First-principles data

SnNb2Ti [Ama2] by r²SCAN → cell volume 294.4 Å³, number of formula units Z 4
Ga2InYO6 [P-3m1] by MACE-MPA-0 (machine-learned potential) → cell volume 123.9 Å³, number of atoms in the cell 10